Within HSE06, a random alloy of V1.75Nb0.25O5 (space group C2/c) is found to have a gaps to the conduction edge at other points (near k = (0.75, 0, −0.37)) of 2.85 eV, a gaps to the conduction edge at other points (zone-boundary point k = (1, 0, 0)) of 2.86 eV and a gaps to the conduction edge at other points (zone-boundary point k = (0.5, 0.5, 0)) of 3.20 eV.
A random solid solution of In<sub>3.5</sub>Ga<sub>3.5</sub>Te<sub>10</sub> (space group R32) was studied in HSE06, where its gaps to the conduction edge at other points (near k = (0, 0.6, 0.48)) equals 1.75 eV and its gaps to the conduction edge at other points (Γ) equals 1.85 eV.
A random alloy of GaP0.364As0.636 (space group F-43m) was studied in HSE06, where its gaps to the conduction edge at other points (L) equals 1.98 eV, its gaps to the conduction edge at other points (near k = (0.85, 0, 0)) equals 2.07 eV and its gaps to the conduction edge at other points (near k = (0.35, 0.35, 0.35)) equals 2.17 eV.
A random solid solution of CuGaTe<sub>1.792</sub>Se<sub>0.208</sub> (space group I-42d) was studied in HSE06, where its gaps to the conduction edge at other points (zone-boundary point k = (0.5, 0.5, 0)) equals 1.56 eV.
A random solid solution of ZrTe<sub>0.75</sub>S<sub>2.25</sub> (space group P2<sub>1</sub>/m) was studied in HSE06, where its gaps to the conduction edge at other points (near k = (0.11, 0, −0.3)) equals 1.26 eV, its gaps to the conduction edge at other points (zone-boundary point k = (0.5, 0, 0)) equals 1.35 eV and its gaps to the conduction edge at other points (near k = (0.22, 0, −0.02)) equals 1.48 eV.
Within HSE06, a random solid solution of GaP<sub>0.625</sub>As<sub>0.375</sub> (space group P6<sub>3</sub>mc) is found to have a gaps to the conduction edge at other points (near k = (0.45, 0, 0.33)) of 2.01 eV and a gaps to the conduction edge at other points (M) of 2.08 eV.
Within HSE06, a random alloy of La3Ta0.5Sb0.5O7 (space group Cmcm) is found to have a gaps to the conduction edge at other points (near k = (0, 0.31, 0)) of 5.25 eV and a gaps to the conduction edge at other points (near k = (0.67, 0, 0)) of 5.31 eV.